Computed values

## VN (P63/mmc)
PET-OMAD-S (machine-learned potential) results
energy relative to the rocksalt structure: -96.26 meV/atom